Simulation summary

1T-SnSSe, 2D sheet, 2 layers | DFT (LDA) | cleavage energy Ecl 0.19 J/m²
3R-MoTe2 in R3m, sheet, 1 layer | rVV10 | cleavage energy Ecl 0.44 J/m²